Calculated properties

Ba4 Hf1 O6 [R-3c, rhombohedral], N at an interstitial site (N_i); r2SCAN meta-GGA; change of the cell's net moment with one N atom added: 1 μB